First-principles data

Formula & Symmetry & Method & Result & experiment \\
\hline
TlMnCrCl6 & P312 & r²SCAN+U+rVV10 & hole mass (in the ab plane) 1.8 m_e; hole mass (along c) 1.4 m_e & - \\
BiNbO4 & C2/c & r2SCAN & hole mass (at 7° from c) 1.4 m_e; hole mass (along b) 4.0 m_e; hole mass (at 7° from the normal to the bc plane) 9.8 m_e & - \\
Sc3AlO6 & Cmc21 & r2SCAN & hole mass (along c) 1.1 m_e; hole mass (along a) 5.5 m_e; hole mass (along b) 9.6 m_e & - \\
Ba3Tm2O5F2 & I4/mmm & r2SCAN & hole mass (in the ab plane) 0.91 m_e & - \\
Mo$_{2}$LaF$_{11}$ & No. 72 & r²SCAN+U & hole mass (along b) 4.7 m_e & - \\
PtPb$_{2}$O$_{6}$ & No. 58 & r2SCAN & hole mass (along a) 2.6 m_e; hole mass (along b) 2.8 m_e; hole mass (along c) 4.3 m_e & - \\
PaO$_{2}$HSe & No. 11 & r2SCAN & hole mass (along a) 0.33 m_e; hole mass (along b) 0.44 m_e; hole mass (normal to the ab plane) 1.1 m_e & - \\
C$_{10}$H$_{16}$ClN & No. 4 & r²SCAN+rVV10 & hole mass (along b) 3.0 m_e; hole mass (along a) 3.9 m_e; hole mass (normal to the ab plane) 26 m_e & - \\
Na$_{6}$HF$_{5}$ & No. 12 & r2SCAN & hole mass (at 6° from [101]) 7.5 m_e; hole mass (along b) 11 m_e; hole mass (at 6° from [10−1]) 13 m_e & - \\
SmY3V4O16 & C222 & r2SCAN & hole mass (along b) 3.5 m_e; hole mass (along c) 4.0 m_e; hole mass (along a) 7.2 m_e & - \\
Na3ScCr2O6 & C2/m & r²SCAN+U & hole mass (at 7° from a) 5.5 m_e; hole mass (along b) 5.6 m_e; hole mass (at 7° from the normal to the ab plane) 9.1 m_e & - \\
MnPaReO6 & P-31c & r²SCAN+U & hole mass (in the ab plane) 7.8 m_e; hole mass (along c) 7.7 m_e & - \\
tantalum pentafluoride & No. 62 & r²SCAN+rVV10 & hole mass (along b) 4.1 m_e; hole mass (along a) 28 m_e; hole mass (along c) 44 m_e & - \\
MgS & P63/m & r²SCAN+rVV10 & hole mass (in the ab plane) 5.3 m_e; hole mass (along c) 3.7 m_e & - \\
SrMnS2 & Cmcm & r2SCAN & hole mass (along c) 0.78 m_e; hole mass (along a) 3.8 m_e; hole mass (along b) 10 m_e & - \\
zinc oxide & No. 186 & r2SCAN & hole mass (in the ab plane) 1.9 m_e; hole mass (along c) 2.5 m_e & ZnO (phase not stated): hole mass = 0.59 m_e (along c, 1.6 K, magnetoreflection); ZnO (wurtzite, P63mc): hole mass = 0.59 m_e (in the basal plane, B valence band) \\